- B<sub>2</sub>MnTa<sub>2</sub> (space group #71): r2SCAN net moment 0.00 μB per atom
- MnN<sub>5</sub>Zr<sub>3</sub> (space group #12): r2SCAN net moment 0.00 μB per atom
- O<sub>24</sub>Pd<sub>5</sub>Sr<sub>15</sub> (space group #155): r2SCAN net moment 0.00 μB per atom
- brownmillerite Fe<sub>2</sub>O<sub>5</sub>Sr<sub>2</sub> (space group #57): r2SCAN+U net moment 0.00 μB per atom
- Ba<sub>2</sub>MoNpO<sub>6</sub> (space group #87): r2SCAN+U net moment 0.00 μB per atom
- Sr9Ge3N2 (space group P-3m1): r2SCAN net moment 0.06 μB per atom
- Na4ZnGa12P10 (space group I-43m): r2SCAN net moment 0.00 μB per atom
- BSSe<sub>2</sub>W (space group #160): HSE06+D3 net moment 0.00 μB per atom
- CdFe<sub>6</sub>Si (space group #166), FM state: rVV10 net moment 1.47 μB per atom
- CoIn<sub>3</sub>Sc<sub>8</sub> (space group #186): r2SCAN net moment 0.00 μB per atom
- CuF<sub>5</sub>PdRb (space group #74): r2SCAN+U net moment 0.00 μB per atom
- Nb<sub>4</sub>Si<sub>3</sub> (space group #220): r2SCAN net moment 0.00 μB per atom
- Fe<sub>8</sub>Hf<sub>3</sub>V (space group #160): r2SCAN net moment 1.16 μB per atom
- NbTi<sub>2</sub>Zn<sub>6</sub> (space group #191): r2SCAN net moment 0.00 μB per atom
- HgTi (space group #123): HISS (remark: doubtful) net moment 0.62 μB per atom
- CdCuHgInTe<sub>4</sub> (space group #82): r2SCAN net moment 0.00 μB per atom
- Fr<sub>2</sub>NiO<sub>2</sub> (space group #139): r2SCAN+U+rVV10 net moment 0.00 μB per atom
- GdIn<sub>2</sub>Ni (space group #63): r2SCAN net moment 1.84 μB per atom
- TaMnPt2 (space group I4/mmm): BEEF-vdW net moment 0.69 μB per atom
- La4O4Se3 (space group Amm2): r2SCAN net moment 0.00 μB per atom
- F<sub>6</sub>MgV (space group #12): r2SCAN net moment 0.12 μB per atom
- AgAl<sub>2</sub>CuSe<sub>4</sub> (space group #121): HSE06 net moment 0.00 μB per atom
- CuCo2As2O8 (space group P-1), (001) surface, 12.4 Å film: r2SCAN net moment 0.54 μB per atom
- AgCo<sub>8</sub>NiPt<sub>2</sub> (space group #10), keeping the Pt<sub>2</sub>NiAgCu<sub>8</sub> lattice: r2SCAN net moment 1.43 μB per atom